DFT results

* triclinic Np2O7Rb2Tl [P-1, #2]: r²SCAN+U conventional cell volume (Z = 2) 425.5 Å³
* cubic GaGeLi [F-43m, #216]: PET-OMAD-S (machine-learned potential) cell volume V (Z = 4) 209.4 Å³, volume per atom 17.45 Å³